crystal, symmetry, case, functional, remark, result
HoD3-type SmH3, -, "(0001) slab, terminated by 3 H, with H beneath", DFT-r2SCAN, -, E_surf 0.59 J/m2
orthorhombic GaInZn4Sr2Ge2, Amm2, -, DFT-HSE06, without LO-TO splitting, ω_max(Γ) 224 1/cm
CrCo2Ir, Ama2, -, DFT-r2SCAN, -, worst-axis ρ_0λ 14.9 ×10⁻¹⁶ Ω m²; current spin polarization -31 %
hexagonal InCuGd, P-62m, -, DFT-r2SCAN, -, Gd magnetic moment 7.21 μB